Simulation summary

compound & symmetry & system & theory & remark & result \\
\hline
Fe2B & Fddd, orthorhombic & (1 1 1) slab, outermost layer Fe, subsurface 2 Fe & r2SCAN meta-GGA & - & surface energy 2.94 J/m2 \\
Cs2SiTe3 & C2/m & - & r2SCAN+rVV10 & - & shear modulus 5 GPa; Young's modulus 13 GPa \\
Ca4Fe9O17 & C2, monoclinic & - & r2SCAN+rVV10 & without scattering by electrons or spins & lattice thermal conductivity along a at 300 K by the Boltzmann equation in r2SCAN 5.99 W/(m K); lattice thermal conductivity along b at 300 K by the Boltzmann equation in r2SCAN 5.90 W/(m K); lattice thermal conductivity along c at 300 K by the Boltzmann equation in r2SCAN 4.29 W/(m K); mean lattice thermal conductivity with one isotope of each element at 300 K by the Boltzmann equation in r2SCAN 5.40 W/(m K); lattice thermal conductivity in its best direction at 300 K by the Boltzmann equation in r2SCAN 5.99 W/(m K) \\
AgScZrS4 & Imma, orthorhombic & at T = 300 K & r2SCAN meta-GGA & - & lattice thermal conductivity within one 100 nm grain (a) 1.8 W/(m K); lattice thermal conductivity within one 100 nm grain (b) 1.6 W/(m K); lattice thermal conductivity within one 100 nm grain (c) 1.4 W/(m K) \\
O-In glass (40 at.% In, balance O) & - & Ru_{In} center & HSE06 hybrid DFT & this method failed its lab check; a learned potential made the glass & standard deviation over sites of the transition level above valence band (+3/+2) 0.16 eV; standard deviation over sites of the transition level above valence band (+2/+1) 0.25 eV \\
GdCu2O4 & C2/c, monoclinic & - & r2SCAN meta-GGA & - & mean linear thermal expansion (1000 K) 8.6 ppm/K; mean linear thermal expansion (1300 K) 8.7 ppm/K \\
pyrite-type MnSe2 & Pa-3, cubic & (1 0 0) slab, outermost layer Se, subsurface Mn & r2SCAN meta-GGA & - & moment within spheres of topmost atoms (Mn) 4.30 μB \\
Na3SmBr6 & R-3, rhombohedral & Sm_{Na} center, direct coordinates 0 0 0.31, Wyckoff symbol 6c & r2SCAN+rVV10 with HSE06 band edges & - & zero phonon line (hole capture at charge +1) 3.38 eV; relaxation energy (hole capture at charge +1) 0.94 eV; mean phonon energy (hole capture at charge +1) 17 meV; lower bound on the Huang Rhys factor (hole capture at charge +1) 54.1; classical barrier to nonradiative capture (hole capture at charge +1) 1.58 eV; emission peak if radiative (hole capture at charge +1) 2.44 eV \\
HoTl3 & Pm-3m, cubic & (1 1 0) slab, outermost layer a half layer of Tl, subsurface HoTl & r2SCAN meta-GGA & - & work function 3.82 eV \\
CaCr2F10 & C2, monoclinic & - & r2SCAN+U & - & energy above hull 12 meV/atom; density 2.89 g/cm³ \\
Ti6CO2 & P-31m & - & r2SCAN meta-GGA & - & highest phonon frequency 639 cm-1; mean phonon frequency 317 cm-1; Debye temperature of the mean phonon frequency 608 K; widest phonon gap 95 cm-1; zero point energy 58.9 meV/atom; isochoric specific heat at 298 K 0.549 J/(g K) \\
Sr2GaSbSe5 & Cmc21, orthorhombic & at T = 600 K & r2SCAN+rVV10 & - & median speed (heat carriers along the best direction) 1.4 km/s; median lifetime (heat carriers along the best direction) 2.2 ps \\
Pt8Pd2ZnHg & I4/mmm & on the lattice of Pt8Ni2ZnHg & MACE-MPA-0 (machine-learned potential) & - & lowest optical phonon at the zone centre (negative if imaginary) 55.19 cm⁻¹ \\
La5Ir3Ga2 & I213, cubic & - & r2SCAN meta-GGA & - & interband ε2 (0.5 eV) 76; interband ε2 (0.75 eV) 36; interband ε2 (1 eV) 23; interband ε2 (1.25 eV) 19; interband ε2 (1.5 eV) 20; interband ε2 (2 eV) 17 \\
LiSr3SbO6 & R-3c, rhombohedral & - & r2SCAN meta-GGA & - & calculated least direct gap with spin-orbit coupling 4.39 eV \\
BaNbO3(110) [Pm-3m]/BaGeF6(01-12) [R-3m] junction & - & - & r2SCAN+rVV10 & - & shortest distance across 2.28 Å; interface dipole 0.197 eV \\
amorphous SiO2 with an AuCu overlayer & - & - & r2SCAN with HSE06 band edges & a learned potential made the glass; doubtful & hole barrier 4.74 eV \\
Sr2FeNbO6 & C2/m, monoclinic & +2.4% uniaxial strain parallel to [010] & SevenNet-0 (machine-learned potential) & not the ground state & energy relative to the unstrained cell 4.227 meV/atom; uniaxial stress, positive in tension 4.378 GPa \\
GeAsSe & C2/m & N on Se's site, in the growth that favours it most & r2SCAN+rVV10 with HSE06 band edges & - & formation energy with Fermi level at valence band top (charge 0) 3.22 eV; formation energy with Fermi level at valence band top (charge -1) 3.42 eV \\
Ca2MoN3 & C2/c, monoclinic & - & r2SCAN meta-GGA & - & plasma frequency 0.78 eV; rms Fermi velocity 1.35 ×10⁵ m/s; resistivity times mean free path 123 ×10⁻¹⁶ Ω m²; lowest plasma frequency 0.65 eV; highest plasma frequency 0.89 eV; resistivity times mean free path along best axis 94.2 ×10⁻¹⁶ Ω m² \\
Pu2H4Se & R-3m, rhombohedral & - & r2SCAN shifted to the HSE06 gap & - & calculated onset above band gap 0.13 eV; onset of direct absorption at 10 per μm 2.59 eV; direct absorption at 589 nm 0.00 per μm; efficiency of an ideal solar cell 0.5 μm thick by direct absorption 10.6 % \\
Ga3NP2 & C222, orthorhombic & - & DFT-LDA & doubtful: it includes the strain energy of another functional's geometry & energy of formation -0.38 eV/atom \\
CdAlIO6 & P-31c, trigonal & - & r2SCAN meta-GGA & - & hole mass (in the ab plane) 6.3 m_e; hole mass (along c) 3.7 m_e \\
SrZrP2 & R-3m, rhombohedral & (10-14) slab & the study of adsorption in HSE06+D4 (starting from r2SCAN's structures) & - & adsorption energy of CO by HSE06+D4 -0.79 eV \\
InAlP2 & P-4m2, tetragonal & - & r2SCAN + spin-orbit coupling & - & undoped Seebeck coefficient (900 K) -201 μV/K \\
LaDy3S6 & P21/m & - & r2SCAN shifted to the HSE06 gap & - & refractive index at long wavelengths 2.49; electronic permittivity 6.19; refractive index at 589 nm 2.66; birefringence at long wavelengths 0.024; birefringence at 589 nm 0.030; onset of direct absorption at 1 per μm 2.57 eV \\
CaWF5 & P21/c, monoclinic & - & r2SCAN+U & - & distance to the next valence band of its spin 0.00 eV \\
MoAs2 & P-6m2, hexagonal & in the CrAs2 lattice & SCAN & - & density of states within about 0.2 eV of the Fermi level 0.077 states/eV per atom \\
FeNiP & I-4m2, tetragonal & - & r2SCAN + spin-orbit coupling & - & orbital moments (spins along c, Ni) 0.002 μB; orbital moments (spins along a, Ni) 0.004 μB \\
I-42d CuInTe2(103) on P63/mmc WS2(0001) & - & - & r2SCAN+rVV10 with HSE06 band edges & - & valence offset (film less substrate) 0.60 eV; conduction offset (film less substrate) -0.07 eV \\
Ta3V8W & P3m1, trigonal & - & r2SCAN meta-GGA & - & unscreened plasma energy of free electrons 2.92 eV; least unscreened plasma energy over polarisations 2.04 eV; lowest plasmon 20.88 eV; sunlight absorbed by an opaque piece 38 %; daylight through a 10 nm film 11 %; width of hyperbolic range 0.00 eV \\
film of Ni(001) on YOF(0001) & - & - & r2SCAN+rVV10 & this method failed a lab check: a work of adhesion's change between two substrates & work of separation 0.65 J/m²; work of adhesion (at most twice the metal's surface energy) 0.65 J/m²; contact angle 141 degrees \\